Computed values

Compound  Symmetry  Method  Valence spin splitting [meV]  Valence spin splitting coefficient α [eV Å]  Conduction spin splitting [meV]  Conduction spin splitting coefficient α [eV Å]
AgBrH  Fmmm  r2SCAN + spin-orbit coupling  0.00  0.00  0.00  0.00
CsHfKS₃  C2/c  r2SCAN + spin-orbit coupling  0.00  0.00  0.00  0.00
CeCs₃Se₈Y₃  R3̄m  r2SCAN + spin-orbit coupling  0.00  0.00  0.00  0.00
C₉H₁₀ClNO₅S  P1̄  r2SCAN + spin-orbit coupling  0.00  0.00  0.00  0.00
Sr2VO4Cl  Pbcm  r2SCAN + spin-orbit coupling  0.00  0.00  0.00  0.00
K₃NaO₆Pt₂  C2/m  r2SCAN + spin-orbit coupling  0.00  0.00  0.00  0.00
Nb₂Pt₃S₈  Pbam  r2SCAN + spin-orbit coupling  0.00  0.00  0.00  0.00
AlAs₃Ca₃  Cmce  r2SCAN + spin-orbit coupling  0.00  0.00  0.00  0.00